DFT results

formula & space group & system & method & remark & result & measured \\
\hline
orthorhombic Ba2 N3 V1 & Cmce & - & r²SCAN & - & a-axis hole mass m$_h$,a 1.5 mₑ; hole effective mass along the c axis 2.1 mₑ; m$_h$* (∥ b) 2.2 mₑ & - \\
Ag(NO3)2 & P21/c & - & HSE & - & optical dielectric constant 3.81; index of refraction (n) 1.95; Δn 0.335; below-gap reflectance 0.104; electronic polarizability α$_e$ 12.6 Å³ per formula unit & - \\
BaMn2P2 & I4/mmm & - & HSE06+D3 & - & theoretical band gap E$_g$ 0.95 eV & - \\
MgB2O4 & C2/c & compare: mixture & BEEF-vdW & - & E$_f$ (BEEF-vdW) -2.501 eV per atom; σ(ΔE$_f$) over the BEEF-vdW ensemble 0.247 eV per atom; ensemble uncertainty of the reaction energy for formation from the competing phases 29 meV/atom; proportion of ensemble members predicting it to be more stable than the competing-phase mixture 1 % & - \\
tetragonal Ge1 Nb1 Sc1 & I4/mmm & - & GGA-PBEsol & - & enthalpy of formation -0.69 eV per atom & - \\
cubic Ca1 In1 (100) surface & Pm$\bar{3}$m & outermost layer half a layer of Ca, subsurface In & r²SCAN & - & surface relaxation Δz of the outer Ca atoms (relative to the slab center, outward positive) 0.02 angstrom & - \\
tetragonal Al5 Sc1 Ti2 & I4/mmm & neutral Al-site vacancy ($\mathrm{V_{Al}}$), 2b site (0, 0, 0.5), under Al-rich conditions & r²SCAN & - & unrelaxed defect formation energy 1.89 eV; net magnetic moment change Δμ 0.0 Bohr magnetons & - \\
Ga2GeO5 & Cmcm & Mg on Ga's site & DD-RSH-CAM & further charges may be stable & (0/1−) acceptor level above the valence band 2.13 eV; (0/1−) acceptor level below the conduction band 3.98 eV & - \\
tetragonal Ba3 Mg4 Y1 & P4/mmm & - & r²SCAN & - & net magnetization 0.02 Bohr magnetons per atom & - \\
SrCrF6 & R-3m & - & r²SCAN & - & spin polarisation near the Fermi level 100 %; largest local magnetic moment (spin contribution) 1.788 Bohr magnetons & - \\
tetragonal Hf1 S1 (110) surface & I4$_1$md & thickness t = 13.1 Å & HISS & - & theoretical band gap E$_g$ 0.43 eV & - \\
orthorhombic Ag1 Pd1 & Pmmn & - & GGA-PBEsol & - & electron-phonon mass enhancement parameter λ 0.158; electron MFP at 300 K 23.55 nm & - \\
cubic AlAs(110)/tetragonal ZnSiAs$_2$(110) heterostructure, fit 2 & - & - & r²SCAN+rVV10 & not checked against measurements & ΔE$_v$ (AlAs relative to ZnSiAs$_2$) -0.39 eV; ΔE$_c$ (AlAs relative to ZnSiAs$_2$) -0.05 eV & - \\
orthorhombic Cu1 O2 Y1 & Pnnm & - & r²SCAN+U & - & density ρ 5.77 g/cc; ΔE vs. competing phases 144 meV/atom & - \\
YScO2(O2) & Cm & at 600 K & r²SCAN & - & phonon thermal conductivity (κ$_{ph}$) 5.8 W m-1 K-1; isotopically pure lattice thermal conductivity 5.8 W m-1 K-1; lattice thermal conductivity of a polycrystal with 100 nm grains 4.6 W m-1 K-1; lattice thermal diffusivity α$_L$ 1.8 mm²/s; isochoric volumetric heat capacity 3.27 MJ/(m³ K); heat-capacity-weighted anharmonic linewidth (% of frequency) 3.8 & - \\
tetragonal Ca2 Pt1 Zn1 & P4/mmm & - & r²SCAN & - & small-sphere absorption in water over the 400–700 nm range 37 μm²/μm³; small-sphere absorption in water over the 700–1350 nm range 5.1 μm²/μm³ & - \\
zircon-type ScAsO4 & I41/amd & N on O's site & HSE & further charges may be stable & (3+/2+) triple donor level above the valence band 1.22 eV; (3+/2+) triple donor level below the conduction band 4.78 eV; (2+/1+) double donor level above the valence band 1.69 eV; (2+/1+) double donor level below the conduction band 4.31 eV; (1+/0) donor level above the valence band 1.98 eV; (1+/0) donor level below the conduction band 4.02 eV & - \\
IrAs3 & Im-3 & (110) surface, ending in half a plane of As over 2 As, from the bulk band edges & r²SCAN & - & surface electron affinity 4.01 eV & - \\
RuAl(110)/rock salt-type KCl(110) stack & - & - & r²SCAN+rVV10 with HSE06 band edges & - & n-SBH 2.40 eV & - \\
monoclinic Cl8 Na2 Pb1 V1 & P2/m & - & r²SCAN+U+rVV10 shifted to the HSE06 gap & - & static index of refraction (electronic only) 2.93; optical dielectric constant 8.57; real part of the complex refractive index at 589 nm 1.63; zero-frequency electronic birefringence Δn(0) 1.676; optical anisotropy Δn (589 nm) 0.804; photon energy at which the direct absorption coefficient reaches 1 μm⁻¹ 0.73 eV & - \\
monoclinic La4 Sb1 Sn1 Te2 & P2/m & - & HSE & without LO-TO splitting & highest phonon wavenumber at q = 0 (without LO–TO splitting) 144 1/cm & - \\
trigonal O6 Si1 Sr1 Te1 (11$\bar{2}$0) surface & P312 & outermost layer O, subsurface O and O & r²SCAN & - & occupied surface-state energy referenced to the valence band top 1.13 eV; offset of the empty surface band minimum below the bulk CBM 0.77 eV; mean tensile surface stress (τ$_{11}$ + τ$_{22}$)/2 1.1 N/m & - \\
monoclinic Ni3 Rh7 & C2/m & - & r²SCAN & - & mean atoms-in-molecules (AIM) charge on Ni 0.24 e; mean atoms-in-molecules (AIM) charge on Rh -0.10 e & - \\
CuAl2-type In2Cu & I4/mcm & - & r²SCAN & - & lowest Γ-point phonon frequency excluding acoustic modes (imaginary reported as negative) 69.51 1/cm & - \\
triclinic Li6 O7 Rh2 & P$\bar{1}$ & - & r²SCAN & - & energy above the convex hull 23 meV/atom; E$_{coh}$ 4.32 eV per atom; density ρ 4.26 g/cc & - \\
trigonal Ba3 Cr2 H12 & P$\bar{3}$m1 & - & r²SCAN & - & energy above the convex hull 11 meV/atom; E$_{coh}$ 2.85 eV per atom; density ρ 3.72 g/cc & - \\
triclinic C$_{15}$H$_{11}$N$_3$O$_6$ & P$\bar{1}$ & - & HSE & - & theoretical minimum direct band gap 3.75 eV; theoretical band gap including spin-orbit coupling 3.72 eV & - \\
tetragonal Al2 Be1 N4 Si1 & I$\bar{4}$ & - & the RPA on the rivals' mixture (on r²SCAN's orbitals) & - & RPA energy relative to competing phases 45 meV/atom & - \\
Ba6Ti5OS15 & C2221 & - & r²SCAN & - & oxygen electric field gradient (V$_{zz}$) -1.77 ×10²¹ V/m²; (V$_{xx}$ − V$_{yy}$)/V$_{zz}$ at the O site 0.25; absolute value of the nuclear quadrupole coupling constant of oxygen 1.10 MHz; highest-frequency O NQR line 0.325 MHz & - \\
cubic AlP(110)/orthorhombic Sr$_2$PdO$_3$(001) heterostructure & - & - & r²SCAN+rVV10 with HSE06 band edges & - & ΔE$_v$ (AlP relative to Sr$_2$PdO$_3$) 1.08 eV; ΔE$_c$ (AlP relative to Sr$_2$PdO$_3$) 1.32 eV & - \\
OsAsTe & P21/c & 189Os Mössbauer spectrum & r²SCAN & - & Os Mössbauer isomer shift with respect to the ¹⁸⁹Ir source 0.84 mm/s & - \\
rock-salt RbF & Fm$\bar{3}$m & - & RPBE & - & longitudinal sound velocity 3.17 km s⁻¹; transverse sound velocity v$_t$ 1.81 km s⁻¹; Debye temperature 202 K & longitudinal speed of sound 3.42 km/s (rock salt, polycrystal), transverse speed of sound 1.828 km/s (rock salt, 295 K, Hill average of single-crystal constants, ultrasonic pulse), Debye temperature 228 K \\